First-principles data

We ran DFT-r2SCAN on rock-salt ScN (Fm-3m) and found that its direction-averaged coefficient of linear thermal expansion (CLTE) at 300 K is 7.9 ×10⁻⁶ K⁻¹, its mean coefficient of linear thermal expansion from 300 to 1000 K is 9.4 ×10⁻⁶ K⁻¹, its full-QHA average linear expansion coefficient α at 300 K is 8.2 ×10⁻⁶ K⁻¹, its Grüneisen parameter γ at 300 K is 1.81, its isochoric temperature derivative of pressure at 300 K is 5.0 MPa/K and its zero-point lattice expansion ΔV/V is 0.75 % of volume. In the lab, ScN (Fm-3m) shows a linear thermal expansion coefficient of 8.1 10⁻⁶/K (Debye-Scherrer X-ray diffraction).
We ran DFT-r2SCAN on Ti7TaN8 (Fm-3m) and found that its direction-averaged coefficient of linear thermal expansion (CLTE) at 300 K is 7.4 ×10⁻⁶ K⁻¹, its mean coefficient of linear thermal expansion from 300 to 1000 K is 9.0 ×10⁻⁶ K⁻¹, its full-QHA average linear expansion coefficient α at 300 K is 7.7 ×10⁻⁶ K⁻¹, its electronic contribution to the CTE is 0.1 ×10⁻⁶ K⁻¹, its Grüneisen parameter γ at 300 K is 1.99 and its isochoric temperature derivative of pressure at 300 K is 6.5 MPa/K.
When YbCd (Pm-3m) is calculated with DFT-r2SCAN, the direction-averaged coefficient of linear thermal expansion (CLTE) at 300 K is 17.0 ×10⁻⁶ K⁻¹, the mean coefficient of linear thermal expansion from 300 to 1000 K is 17.4 ×10⁻⁶ K⁻¹, the full-QHA average linear expansion coefficient α at 300 K is 18.6 ×10⁻⁶ K⁻¹, the electronic contribution to the CTE is 0.2 ×10⁻⁶ K⁻¹, the Grüneisen parameter γ at 300 K is 1.36 and the isochoric temperature derivative of pressure at 300 K is 2.2 MPa/K.
When r-BS (R-3m) is calculated with r2SCAN+rVV10, the direction-averaged coefficient of linear thermal expansion (CLTE) at 300 K is 6.1 ×10⁻⁶ K⁻¹, the mean coefficient of linear thermal expansion from 300 to 1000 K is 7.7 ×10⁻⁶ K⁻¹, the full-QHA average linear expansion coefficient α at 300 K is 6.3 ×10⁻⁶ K⁻¹, the Grüneisen parameter γ at 300 K is 0.30, the isochoric temperature derivative of pressure at 300 K is 0.57 MPa/K and the zero-point lattice expansion ΔV/V is 0.77 % of volume.
We ran r2SCAN+U on NiO (Fm-3m) and found that its direction-averaged coefficient of linear thermal expansion (CLTE) at 300 K is 9.8 ×10⁻⁶ K⁻¹, its mean coefficient of linear thermal expansion from 300 to 1000 K is 11.4 ×10⁻⁶ K⁻¹, its full-QHA average linear expansion coefficient α at 300 K is 10.2 ×10⁻⁶ K⁻¹, its Grüneisen parameter γ at 300 K is 1.66, its isochoric temperature derivative of pressure at 300 K is 6.0 MPa/K and its zero-point lattice expansion ΔV/V is 0.86 % of volume. In experiments on NiO (Fm-3m), the linear thermal expansion coefficient is 13.5 10⁻⁶/K (NaCl type, mean coefficient on heating, labelled alpha-1000). In experiments on NiO (trigonal, R-3m), the Grüneisen parameter is 1.391 (single crystal, 296 K, ultrasonic pulse).
When B2 NiGa (Pm-3m) is calculated with DFT-r2SCAN, the direction-averaged coefficient of linear thermal expansion (CLTE) at 300 K is 17.4 ×10⁻⁶ K⁻¹, the mean coefficient of linear thermal expansion from 300 to 1000 K is 18.1 ×10⁻⁶ K⁻¹, the full-QHA average linear expansion coefficient α at 300 K is 19.9 ×10⁻⁶ K⁻¹, the electronic contribution to the CTE is 0.1 ×10⁻⁶ K⁻¹, the Grüneisen parameter γ at 300 K is 2.70 and the isochoric temperature derivative of pressure at 300 K is 9.0 MPa/K. Measurements on it find a linear thermal expansion coefficient of 15.7 10⁻⁶/K (293 K, provisional recommended values).